First-principles data

Crystal  Space group  Method  Result
Y$_{2}$Bi$_{12}$RuO$_{21}$(TeO$_{3}$)  R3  r2SCAN  volume of the unit cell (hexagonal axes) 2036 Å³; number of formula units Z 3; volume per atom 16.97 Å³
GdIr$_{3}$B$_{2}$  P6/mmm  r2SCAN  volume of the unit cell 80.70 Å³; number of atoms in the cell 6; volume per atom 13.45 Å³